Crystal; Space group; Functional; Result
CaSbSe2F; P4/nmm, tetragonal; r²SCAN+rVV10; "energy above hull 22 meV/atom; cohesive energy 4.14 eV/atom; states at Fermi level 0.01 per eV per atom; unenhanced Sommerfeld coefficient 0.10 mJ/(mol K²); density 5.02 g/cm³; formation energy with spin-orbit coupling -1.873 eV/atom"
Sc3IrSi3; Pnma, orthorhombic; r2SCAN meta-GGA; "energy above hull 0.0 meV/atom; cohesive energy 5.78 eV/atom; states at Fermi level 0.48 per eV per atom; unenhanced Sommerfeld coefficient 7.91 mJ/(mol K²); density 5.73 g/cm³; formation energy with spin-orbit coupling -1.037 eV/atom"
Y3Rh4Ge13; Pm-3n, cubic; r2SCAN meta-GGA; "energy above hull 75 meV/atom; cohesive energy 4.75 eV/atom; states at Fermi level 0.27 per eV per atom; unenhanced Sommerfeld coefficient 13.0 mJ/(mol K²); density 7.48 g/cm³"
Sr2RuGa; R3m, rhombohedral; r²SCAN+rVV10; "energy above hull 59 meV/atom; cohesive energy 3.60 eV/atom; states at Fermi level 0.65 per eV per atom; unenhanced Sommerfeld coefficient 6.08 mJ/(mol K²); density 4.46 g/cm³"